Calculated properties

Pb4SSe3 (space group #25) / r²SCAN / cell volume 228.9 Å³ / number of atoms in the cell 8
NaSr2LaSe4 (space group P2/m) / HSE06 / cell volume (8 atoms) 236.2 Å³
Ga3AsSb2 (space group #119) / GGA-PBE / cell volume (12 atoms) 335.3 Å³
Sr2MnReO6 (space group Fm-3m) / MACE-MPA-0 (machine-learned potential) / cell volume (Z = 4) 539.2 Å³
CsCl-type lanthanum monophosphide / r²SCAN / cell volume (2 atoms) 48.62 Å³
In2Ga2SSe3 (space group R3m) / PET-OMAD-S+D3(BJ) (machine-learned potential) / cell volume (hexagonal axes) 582.9 Å³ / number of formula units Z 3
In2Al2P3As (space group #25) / GGA-PBEsol / cell volume (8 atoms) 187.0 Å³ / volume per atom 23.37 Å³
Si3C (space group #157) / PET-OMAD-S (machine-learned potential) / cell volume 175.4 Å³ / number of formula units Z 3
In2NSb (space group #115) / optB88-vdW / cell volume 101.2 Å³ / number of atoms in the cell 4
CaIn3 (space group #221) / GGA-PBEsol / cell volume 99.63 Å³ / number of formula units Z 1 / volume per atom 24.91 Å³
TiMnNi2Ir2Al2 (space group #115) / r²SCAN / cell volume (8 atoms) 106.1 Å³
PbSiCl6 (space group C2) / MACE-MPA-0+D3(BJ) (machine-learned potential) / cell volume 465.5 Å³ / number of formula units Z 2
(As2H4)(H2S)6(As4S4)4 (space group #2) / r2SCAN+rVV10 / cell volume (Z = 1) 1197 Å³
Y5Sn4 (space group #62) / r²SCAN / cell volume (Z = 4) 1023 Å³ / volume per atom 28.42 Å³
Sr2Mg3Se5 (space group #10) / r2SCAN+rVV10 / cell volume (20 atoms) 558.8 Å³
RbSnBi (space group #186) / r2SCAN+D3(BJ) / cell volume 241.8 Å³ / number of formula units Z 2
Ga8C4S2TeSe (space group #44) / GGA-PBEsol / cell volume 452.9 Å³ / number of formula units Z 2 / volume per atom 14.15 Å³
BeSiN2 (beryllium silicon nitride) (space group #112) / r2SCAN+rVV10 / cell volume (Z = 4) 132.3 Å³
MoInF6 (space group #225) / r²SCAN / cell volume 560.7 Å³ / number of atoms in the cell 32
Ba2CdGeO5 (space group #25) / MACE-MPA-0 (machine-learned potential) / cell volume 158.2 Å³ / number of formula units Z 1
BaPdAs (space group #187) / r²SCAN / cell volume 78.66 Å³ / number of atoms in the cell 3 / volume per atom 26.22 Å³
Na3USb3Se8 (space group #166) / r2SCAN+rVV10 / cell volume (hexagonal axes, 45 atoms) 1220 Å³
Mn2NiAu3 (space group #65) / GGA-PBEsol / cell volume 177.4 Å³ / number of formula units Z 2 / volume per atom 14.79 Å³
Pa4NpO10 (space group #166) / r²SCAN / cell volume (hexagonal axes) 615.6 Å³ / number of formula units Z 3